## MoO₂(001) (P4₂/mnm)/AgCd₂GaS₄(100) (Pmn2₁) interface
r2SCAN+rVV10 results
minimum interfacial distance: 2.19 Å
interface dipole Δ: 0.123 eV

## Dy(0001) (P6₃/mmc)/Bi₂Se₃(0001) (R3̄m) interface
r2SCAN+rVV10 results
minimum interfacial distance: 2.65 Å
interface dipole Δ: -1.48 eV

## TiN(100) (Fm3̄m)/BPO₄(100) (I4̄) interface
r2SCAN+rVV10 results
minimum interfacial distance: 2.11 Å
interface dipole Δ: -2.69 eV

## Fd-3m ZnGa2O4(100) on I-42d CuAlTe2(001)
r2SCAN+rVV10 results
minimum interfacial distance: 1.77 Å
interface dipole Δ: -0.170 eV

## Pnma PtSi(101) on F-43m SiGe(110)
r2SCAN+rVV10 results
minimum interfacial distance: 2.38 Å
interface dipole Δ: 0.03 eV

## NdOBr(001) (P4/nmm)/ZnGa₂O₄(100) (Fd3̄m) interface
r2SCAN+rVV10 results
minimum interfacial distance: 2.36 Å
interface dipole Δ: -0.10 eV

## Al₂O₃(100) (C2/m)/C(100) (Fd3̄m) interface
r2SCAN+rVV10 results
minimum interfacial distance: 1.48 Å

## PtCoO₂(011̄2) (R3̄m)/MoO₃(100) (Pnma) interface
r2SCAN+rVV10 results
minimum interfacial distance: 1.87 Å
interface dipole Δ: -1.64 eV

## PtCoO₂(011̄2) (R3̄m)/AuBr(001) (P4₂/ncm) interface
r2SCAN+rVV10 results
minimum interfacial distance: 2.71 Å
interface dipole Δ: 0.38 eV

## ZnTe(110) (F4̄3m)/Cu₂O(110) (Pn3̄m) interface
r2SCAN+rVV10 results
minimum interfacial distance: 1.99 Å

## NdMg₂(110) (Fd3̄m)/BeS(110) (F4̄3m) interface
r2SCAN+rVV10 results
minimum interfacial distance: 2.63 Å
interface dipole Δ: -0.973 eV

## Ni(100) (Fm3̄m)/Ba₂OTe(001) (P4/nmm) interface
r2SCAN+rVV10 results
minimum interfacial distance: 2.78 Å
interface dipole Δ: 3.14 eV

## Cu(111) (Fm3̄m)/CeO₂(111) (Fm3̄m) interface
r2SCAN+rVV10 results
minimum interfacial distance: 1.98 Å
interface dipole Δ: 0.44 eV

## ScGe₂(010) (Cmcm)/InGaP₂(100) (P4̄m2) [zincblende (110)] interface
r2SCAN+rVV10 results
minimum interfacial distance: 2.52 Å

## Ba₃SnO(110) (Pm3̄m)/Ca₃GeO(121) (Imma) interface
r2SCAN+rVV10 results
minimum interfacial distance: 2.29 Å
interface dipole Δ: -0.151 eV

## ZrH₂(101) (I4/mmm)/Cu₂CdSiTe₄(103) (I4̄2m) interface
r2SCAN+rVV10 results
minimum interfacial distance: 2.09 Å
interface dipole Δ: -0.359 eV

## NiAs(101̄0) (P6₃/mmc)/CdSe(110) (F4̄3m) interface
r2SCAN+rVV10 results
minimum interfacial distance: 2.46 Å
interface dipole Δ: 0.18 eV

## Sr(0001) (P6₃/mmc)/SiO₂(110) (I4̄2d) interface
r2SCAN+rVV10 results
minimum interfacial distance: 2.32 Å

## CoSb₃(110) (Im3̄)/ZnF₂(100) (P4₂/mnm) interface
r2SCAN+rVV10 results
minimum interfacial distance: 1.93 Å

## Im-3m Fe(110) on P42/nmc HfO2(100)
r2SCAN+rVV10 results
minimum interfacial distance: 1.98 Å
interface dipole Δ: 2.30 eV

## YMg(110) (Pm3̄m)/InAs(110) (F4̄3m) interface
r2SCAN+rVV10 results
minimum interfacial distance: 2.77 Å
interface dipole Δ: -0.41 eV

## Ag(111) (Fm3̄m)/BiI₃(0001) (R3̄) interface
r2SCAN+rVV10 results
minimum interfacial distance: 2.98 Å

## La(0001) (P6₃/mmc)/PbSe(111) (Fm3̄m) interface
r2SCAN+rVV10 results
minimum interfacial distance: 2.85 Å

## Cmcm Pd3S(110) on C2/c ZrMo2O8(001)
r2SCAN+rVV10 results
minimum interfacial distance: 2.04 Å
interface dipole Δ: -0.51 eV

## Ta₃B₂(110) (P4/mbm)/MgBr₂(0001) (P3̄m1) interface
r2SCAN+rVV10 results
minimum interfacial distance: 3.19 Å
interface dipole Δ: 0.86 eV

## PdTe(101̄0) (P6₃/mmc)/CrN(100) (Fm3̄m) interface
r2SCAN+rVV10 results
minimum interfacial distance: 2.74 Å
interface dipole Δ: 1.01 eV

## I4/mmm NbPd3(112) on R-3 MgPSe3(0001)
r2SCAN+rVV10 results
minimum interfacial distance: 2.30 Å
interface dipole Δ: -0.15 eV

## Cu(100) (Fm3̄m)/La₃TaO₇(100) (Cmcm) interface
r2SCAN+rVV10 results
minimum interfacial distance: 1.90 Å
interface dipole Δ: 2.69 eV

## Fm-3m Al(100) on Pm-3m SrZrO3(100), fit 3
r2SCAN+rVV10 results
minimum interfacial distance: 1.88 Å
interface dipole Δ: 3.79 eV

## F-43m BP(100) on P4/nmm LaOF(001), fit 2
r2SCAN+rVV10 results
minimum interfacial distance: 1.43 Å

## Hf(101̄1) (P6₃/mmc)/MgO(100) (Fm3̄m) interface
r2SCAN+rVV10 results
minimum interfacial distance: 2.23 Å
interface dipole Δ: 2.43 eV

## NiSb(0001) (P6₃/mmc)/Zn₃P₂(101) (P4₂/nmc) interface
r2SCAN+rVV10 results
minimum interfacial distance: 2.16 Å